DFT results

- NaBeWN3 (space group Cmcm): DFT (PBE) density 6.36 g/cm³, energy above competing phases 177 meV/atom, cohesive energy 5.27 eV/atom, states at Fermi level 0.12 per eV per atom
- NpNi4Zn (space group F-43m): DFT (r2SCAN) density 11.09 g/cm³, energy above competing phases -14 meV/atom, cohesive energy 4.35 eV/atom, states at Fermi level 0.46 per eV per atom
- SrSO4·H2O (space group P3_2): r2SCAN+rVV10 density 3.31 g/cm³, cohesive energy 4.66 eV/atom
- Ga27SbAs26 (space group F-43m): DFT (r2SCAN) density 5.29 g/cm³, energy above competing phases 5 meV/atom, cohesive energy 3.29 eV/atom
- LuCuTe2 (space group P2/m): r2SCAN+rVV10 density 7.71 g/cm³, cohesive energy 4.39 eV/atom
- Cu3(BO3)2 (space group P-62m): DFT (r2SCAN) density 2.94 g/cm³, energy above competing phases 141 meV/atom, cohesive energy 5.20 eV/atom
- CsPd6S3 (space group Cmmm): DFT (r2SCAN) density 6.61 g/cm³, energy above competing phases 81 meV/atom, cohesive energy 3.85 eV/atom, states at Fermi level 0.78 per eV per atom
- MgZr2Ru (space group P4/mmm): DFT (PBEsol) density 6.70 g/cm³, states at Fermi level 0.53 per eV per atom
- AgCoF6 (space group P-1): r2SCAN+U density 4.54 g/cm³, energy above competing phases 15 meV/atom
- RbLuTa2O7 (space group R3): DFT (r2SCAN) density 5.51 g/cm³, energy above competing phases 156 meV/atom, cohesive energy 6.78 eV/atom
- Ni2CrO5 (space group I4_1/amd): DFT (r2SCAN) density 4.59 g/cm³, energy above competing phases 46 meV/atom, cohesive energy 4.86 eV/atom, states at Fermi level 0.03 per eV per atom
- Cs4CdC16 (space group P-3m1): DFT (PBEsol) density 3.00 g/cm³, states at Fermi level 0.42 per eV per atom
- CrCu2 (space group Fd-3m): DFT (PBE) density 7.47 g/cm³, energy above competing phases 242 meV/atom, cohesive energy 3.48 eV/atom, states at Fermi level 0.66 per eV per atom
- WO3 (space group P6mm): DFT (r2SCAN) density 6.34 g/cm³, energy above competing phases 19 meV/atom, cohesive energy 6.42 eV/atom [lab value: WO3 (P21/c): density = 7.16 g/cm³ (specific gravity), cohesive energy = 2439.8 kJ/mol (standard enthalpy of atomisation at 298 K)]
- Li2HgIn (space group Fm-3m): DFT (r2SCAN) density 7.49 g/cm³, energy above competing phases 36 meV/atom, cohesive energy 1.85 eV/atom, states at Fermi level 0.29 per eV per atom
- α-Be3N2: r2SCAN+rVV10 density 2.75 g/cm³, energy above competing phases -1242 meV/atom, cohesive energy 5.51 eV/atom [lab value: density = 2.71 g/cm³ (α, cubic, theoretical)]